First-principles data

Q: What does PET-OMat-S (machine-learned potential) give for Zr<sub>5</sub>Si (zirconium silicide) (space group No. 155)?
A: The cell volume (hexagonal axes, 18 atoms) is 384.7 Å³.

Q: What does DFT-PBEsol give for Bi<sub>3</sub>Sb<sub>2</sub>Te (space group No. 164)?
A: The volume of the conventional unit cell (Z = 1) is 189.6 Å³.

Q: What does PET-OMat-S (machine-learned potential) give for Ti<sub>2</sub>NiSi<sub>6</sub> (titanium nickel silicide) (space group No. 139)?
A: The conventional cell volume (18 atoms) is 275.3 Å³.

Q: What does DFT (r2SCAN) give for ordered Mg<sub>0.125</sub>Zn<sub>0.875</sub>S<sub>0.625</sub>Se<sub>0.375</sub> (space group No. 156)?
A: The unit cell volume (16 atoms) is 337.7 Å³.

Q: What does SevenNet-0 (machine-learned potential) give for TaSbS<sub>5</sub> (space group No. 107) (remark: doubtful: it relaxed to a cell whose proportions differ from the given one's by over 8%)?
A: The volume of the conventional unit cell (14 atoms) is 525.6 Å³.

Q: What does DFT-PBE give for IrNi3Si8 (space group Cmmm)?
A: The unit-cell volume is 338.7 Å³, the number of atoms in the cell is 24 and the volume per atom is 14.11 Å³.

Q: What does MACE-MPA-0 (machine-learned potential) give for KLiTa<sub>2</sub>O<sub>6</sub> (potassium lithium tantalum oxide) (space group No. 25)?
A: The conventional cell volume is 130.0 Å³ and the number of formula units Z is 1.

Task: estimate the HSE06+D3 result for CaTeO<sub>3</sub> (space group No. 148).
Answer: unit-cell volume (hexagonal axes, Z = 6) 494.7 Å³ and volume per atom 16.49 Å³

Q: What does hybrid DFT (HSE06) give for K27Li5Si32 (space group P1)?
A: The volume of the unit cell (64 atoms) is 1945 Å³.

Task: estimate the DFT (r2SCAN) result for cubic BAs.
Answer: unit cell volume 109.5 Å³ and number of formula units Z 4

Task: estimate the hybrid DFT (HSE06) result for ScZrBi (space group I4/mmm).
Answer: conventional cell volume 288.8 Å³ and number of atoms in the cell 12

Q: What does HSE06+D3(BJ) give for Sn2S3Te (space group Pm)?
A: The unit cell volume is 146.4 Å³ and the number of formula units Z is 1.

Q: What does r²SCAN+rVV10 give for CoInIrS<sub>4</sub> (cobalt indium iridium sulfide) (space group No. 12)?
A: The unit cell volume (Z = 4) is 497.0 Å³.

Task: estimate the MACE-MPA-0 (machine-learned potential) result for CaO<sub>2</sub> (calcium oxide) (space group No. 71).
Answer: unit cell volume 78.81 Å³ and number of formula units Z 2

Q: What does DFT (r2SCAN) give for K2FeCrV2O9 (space group P21/m)?
A: The unit cell volume is 530.4 Å³ and the number of formula units Z is 2.

Q: What does PET-OMat-S (machine-learned potential) give for LaSc<sub>3</sub>As<sub>4</sub> (lanthanum scandium arsenide) (space group No. 65)?
A: The cell volume is 367.5 Å³ and the number of atoms in the cell is 16.

Task: estimate the DFT (r2SCAN) result for spinel Mg<sub>2</sub>GeO<sub>4</sub>.
Answer: volume of the conventional unit cell (56 atoms) 561.1 Å³

Task: estimate the r²SCAN+rVV10 result for C8H8Br2CoN2S2 (space group C2/c).
Answer: volume of the conventional unit cell 1185 Å³ and number of formula units Z 4

Q: What does rVV10 give for TiS<sub>2</sub> (titanium sulfide) (space group No. 166)?
A: The unit cell volume (hexagonal axes, 9 atoms) is 190.5 Å³.

Task: estimate the PET-MAD-S 1.6+D3(BJ) (machine-learned potential) result for HgNaSbS<sub>4</sub> (space group No. 82).
Answer: cell volume V 398.2 Å³ and number of formula units Z 2

Task: estimate the HSEsol result for chalcopyrite CdGeP<sub>2</sub>.
Answer: conventional cell volume (Z = 4) 349.9 Å³ and volume per atom 21.87 Å³

Q: What does DFT (r2SCAN) give for TlSb (thallium antimonide) (space group No. 225)?
A: The volume of the unit cell is 239.9 Å³, the number of atoms in the cell is 8 and the volume per atom is 29.99 Å³.

Task: estimate the LAK result for Ti<sub>4</sub>AlPbC<sub>2</sub> (titanium aluminum lead carbide) (space group No. 187).
Answer: conventional cell volume (8 atoms) 121.1 Å³ and volume per atom 15.13 Å³

Q: What does DFT (r2SCAN) give for CaZnGa intermetallic (space group No. 12)?
A: The unit-cell volume is 248.6 Å³ and the number of formula units Z is 4.